First-principles data

compound & symmetry & theory & remark & result \\
\hline
Cl$_9$K$_2$Zr$_3$ & #12 & r2SCAN+rVV10 & - & cell volume V (Z = 4) 1485 Å³; volume per atom 26.51 Å³ \\
Sb$_2$SeTe$_2$ & #6 & PBE+D3(BJ) & - & unit cell volume 297.7 Å³; number of atoms in the cell 10 \\
AlCu$_3$Pt & #44 & MACE-MPA-0 (machine-learned potential) & - & conventional cell volume (Z = 2) 131.5 Å³; volume per atom 13.15 Å³ \\
AgBr$_2$Cu & #115 & GFN1-xTB (tight binding) & - & conventional cell volume 111.1 Å³; number of atoms in the cell 4; volume per atom 27.79 Å³ \\
Ir$_4$Mg$_3$Si & #139 & GGA-PBEsol & - & volume of the conventional unit cell (Z = 2) 222.7 Å³ \\
α-FeLiO$_4$P & - & BEEF-vdW & - & unit cell volume (Z = 4) 301.3 Å³; volume per atom 10.76 Å³ \\
Ag$_2$CuIn$_3$Sn$_2$ & #6 & SevenNet-l3i5 (machine-learned potential) & doubtful: it relaxed to a cell whose proportions differ from the given one's by over 8% & unit cell volume 186.2 Å³; number of atoms in the cell 8; volume per atom 23.27 Å³ \\
LiYHf2N4 & Cmcm & r²SCAN & - & unit cell volume (32 atoms) 371.8 Å³; volume per atom 11.62 Å³ \\
FeGe$_3$V$_4$ & #140 & r²SCAN & - & volume of the unit cell 429.9 Å³; number of formula units Z 4; volume per atom 13.44 Å³ \\
SnTiC2 & R-3m & GGA-PBE & - & volume of the unit cell (hexagonal axes, 12 atoms) 145.5 Å³ \\
Nb2CH2 & P-3m1 & r²SCAN & - & unit cell volume (Z = 1) 46.45 Å³ \\
O$_3$SbSc & #148 & r2SCAN+D4 & - & cell volume V (hexagonal axes) 485.4 Å³; number of formula units Z 6 \\
AlGeMgN$_3$ & #122 & r²SCAN & - & volume of the unit cell (Z = 8) 539.5 Å³ \\
P$_2$PaS$_6$ & #148 & r²SCAN & - & unit cell volume (hexagonal axes, Z = 3) 652.3 Å³ \\
Fe$_4$NaSb$_{12}$ & #146 & r²SCAN & - & volume of the conventional unit cell (hexagonal axes, 51 atoms) 1308 Å³ \\
AlC$_2$Hf$_4$ & #63 & GGA-PBEsol & - & unit cell volume 437.9 Å³; number of atoms in the cell 28 \\
Al$_2$O$_5$Ti$_3$ & #2 & r2SCAN+U & - & unit cell volume (Z = 4) 416.8 Å³ \\
As$_2$HgLi$_2$Mg & #115 & GGA-PBEsol & - & unit cell volume 119.7 Å³; number of formula units Z 1 \\
RbGe3As3 & Pnma & r²SCAN & - & unit cell volume 775.3 Å³; number of atoms in the cell 28 \\
CuInNi$_2$ & #123 & PET-OMat-S (machine-learned potential) & - & volume of the unit cell 53.21 Å³; number of atoms in the cell 4 \\
CGaTi$_3$ & #63 & r²SCAN & - & unit cell volume 281.0 Å³; number of formula units Z 4 \\
Bi$_2$InSe$_4$ & #166 & r2SCAN+rVV10 & - & volume of the unit cell (hexagonal axes, 21 atoms) 581.3 Å³ \\
CoLu$_2$O$_{14}$S$_2$Te$_2$ & #2 & r2SCAN+U & - & unit cell volume 297.8 Å³; number of formula units Z 1; volume per atom 14.18 Å³ \\
Pd6SiC2 & P-6 & r²SCAN & - & volume of the unit cell (9 atoms) 115.8 Å³; volume per atom 12.87 Å³ \\